formula; symmetry; system; theory; remark; result
BaAg2HfS4; I222, #23; -; r2SCAN+rVV10; -; band centre from the valence band top (filled shells, S 3p) -3.54 eV
PbRh2S6; P-31m, #162; -; DFT-LDA; doubtful: it includes the strain energy of another functional's geometry; formation energy -0.4 eV/atom
HgBeS2; I-42d, #122; Cl_S center, growth conditions giving the lowest defect formation energy; r2SCAN with HSE06 band edges; further charges may be stable; formation energy with Fermi level in mid gap 0.43 eV
BaSrCu3O5; Amm2; -; DFT-LDA; -; volume 13 Å³/atom
CuIn3Sb2Te2; P-4m2, #115; -; HSEsol; -; "calculated least direct gap 0.56 eV; density 5.94 g/cm³; energy above competing phases 10 meV/atom"
CaGa2Al2; I4/mmm; -; r²SCAN; -; "electrons per atom (filled shells, Ga 4s) 1.1; band centre from the Fermi level (filled shells, Ga 4s) -7.32 eV; electrons per atom (filled shells, Ga 4p) 2.7; band centre from the Fermi level (filled shells, Ga 4p) -3.39 eV; electrons per atom (filled shells, Al 3p) 2.1; band centre from the Fermi level (filled shells, Al 3p) -4.20 eV"
Hf3Zr2C2N3; R3m; -; GGA-PBEsol; -; formation energy -1.6 eV/atom
rutile GeO2; -; F_O–V_Ge; HSE; "F_O–v_Ge(+1) can rearrange into a lower defect; the host may rearrange around F_O–v_Ge(+1); F_O–v_Ge can rearrange into a lower defect; v_Ge(0) can rearrange into a lower defect; the host may rearrange around v_Ge(0); v_Ge can rearrange into a lower defect"; binding energy (positive if they attract) (F_O(+1) + v_Ge(0) → F_O–v_Ge(+1)) 1.33 eV
Co2TaGa; P63/mmc, #194; -; r²SCAN; -; formation energy -0.2 eV/atom
LaRh2Sb2; P4/nmm; -; r²SCAN; -; "log moment slope with log volume 2.30; hydrostatic bulk modulus 122 GPa"
Mg5Pd6Al; Immm, #71; -; r²SCAN; -; "permittivity at 633 nm (ε1) -8.9; permittivity at 633 nm (ε2) 6.3"
Ca2B6O11; P21/c, #14; Ca-site vanadium, 4e site (0.42, 0.16, 0.64); r2SCAN with HSE06 band edges; -; emission width at 300 K (electron capture at charge +1) 0.81 eV
Cu2SiTe2S; Cmc21, #36; -; r²SCAN; -; lattice thermal conductivity in its best direction at 300 K by the Boltzmann equation in r2SCAN 4.59 W/(m K)
C13H11NO3S; P-1, #2; -; r2SCAN+rVV10; -; calculated least direct gap 3.81 eV
UBN; Cmcm, #63; -; r²SCAN; -; formation energy -1.2 eV/atom
Ca3Cu2ZnAs3; P-62m, #189; -; HSE; -; formation energy -0.8 eV/atom
CsMo2O3(PO4)2; P21/c; -; r2SCAN+U; -; "mean Bader basin volume (Cs) 36.3 Å³; mean Bader basin volume (Mo) 9.8 Å³; mean Bader basin volume (P) 2.8 Å³; mean Bader basin volume (O) 16.6 Å³"
Au2PtAl; P4mm, #99; -; r²SCAN; -; "electrons per atom (filled shells, Au 5d) 9.7; band centre from the Fermi level (filled shells, Au 5d) -4.75 eV; electrons per atom (filled shells, Pt 5d) 9.1; band centre from the Fermi level (filled shells, Pt 5d) -3.80 eV; electrons per atom (filled shells, Al 3p) 2.3; band centre from the Fermi level (filled shells, Al 3p) -5.19 eV"
SrGeO3; C2/c; -; r²SCAN; -; "nearest neighbours (Ge–O) 1.70 Å; nearest neighbours (Sr–O) 2.39 Å"
CoPt2Cu; R-3m, #166; -; r²SCAN; -; "permittivity at 633 nm (ε1) -12; permittivity at 633 nm (ε2) 19"
Gd2GeO5; C2/c; -; r²SCAN; -; "vibrational free energy (50 K) 63 meV/atom; vibrational free energy (100 K) 60 meV/atom; vibrational free energy (200 K) 49 meV/atom; vibrational free energy (298 K) 30 meV/atom; vibrational free energy (600 K) -66 meV/atom; vibrational free energy (1000 K) -249 meV/atom"
Tc3N; P-6m2; -; r²SCAN; -; "shear modulus 192 GPa; Young's modulus 488 GPa"
Rb2LiGaSb2; Ibam, #72; -; HSE; -; "calculated least direct gap 1.13 eV; calculated band gap with spin-orbit coupling 0.92 eV; calculated least direct gap with spin-orbit coupling 0.95 eV"
Ra2CoMoO6; Fm-3m, #225; -; r2SCAN+U; -; "quadrupole coupling size (O) 2.22 MHz; highest NQR line (O) 0.666 MHz"
C14H15N5O6; Pc, #7; -; r2SCAN+rVV10 shifted to the HSE06 gap; -; "refractive index at long wavelengths 1.86; electronic permittivity 3.45; refractive index at 589 nm 2.06; birefringence at long wavelengths 0.663; birefringence at 589 nm 1.084; onset of direct absorption at 1 per μm 2.61 eV"
Gd2OSe2; Pnma, #62; -; r²SCAN; -; bulk modulus 71 GPa
NbGa2Al; I4/mmm, #139; -; r²SCAN; -; resistivity times mean free path along worst axis 109 ×10⁻¹⁶ Ω m²
C14H28CoN2O12; P-1, #2; -; r2SCAN+U+rVV10; -; "nearest neighbours (H–O) 0.98 Å; nearest neighbours (H–C) 1.08 Å; nearest neighbours (C–O) 1.26 Å; nearest neighbours (N–C) 1.34 Å; nearest neighbours (C–C) 1.38 Å; nearest neighbours (Co–O) 2.05 Å"
Y3Pd2Ge4; C2/m, #12; -; r²SCAN; -; "mean Bader basin volume (Y) 15.9 Å³; mean Bader basin volume (Pd) 23.4 Å³; mean Bader basin volume (Ge) 22.8 Å³"
Fe5CoGa2; Pbam, #55; -; r²SCAN; -; "density 8.21 g/cm³; energy above competing phases 24 meV/atom; cohesive energy 4.35 eV/atom; states at Fermi level 0.37 per eV per atom"
Ti4IrAg; P4/mmm, #123; (101) surface plane, Ti-terminated, with Ti and IrAg beneath; r²SCAN; -; work function 3.3 eV
Cu2PO4; P-1, #2; T = 300 K; r²SCAN; -; frequency below which heat is carried (90%) 242 cm-1